PBEsol+DMFT gives the (100) surface of AlCo2Zr2 (Immm, no. 71) (4.0 Å slab) an electronic heat capacity coefficient γ of 6.780 mJ/(mol K²).
PBEsol+DMFT predicts that ScNbC2 (P63/mmc) has an electronic heat capacity coefficient γ of 1.472 mJ/(mol K²).
PBEsol+DMFT predicts that PtRh2Co (I-4m2, no. 119) has an electronic heat capacity coefficient γ of 37.740 mJ/(mol K²).
PBEsol+DMFT gives NiYSi (P-6m2, no. 187) an electronic heat capacity coefficient γ of 6.093 mJ/(mol K²).
PBEsol+DMFT predicts that W3NbCN3 (P3m1, no. 156) has an electronic heat capacity coefficient γ of 7.320 mJ/(mol K²).
PBEsol+DMFT gives V2O (P-3m1, no. 164) an electronic heat capacity coefficient γ of 6.786 mJ/(mol K²).
PBEsol+DMFT gives Zn2Ni2Ge (P-3m1, no. 164) an electronic heat capacity coefficient γ of 5.345 mJ/(mol K²).
PBEsol+DMFT predicts that NiZr3O (Cmcm, no. 63) has an electronic heat capacity coefficient γ of 8.495 mJ/(mol K²).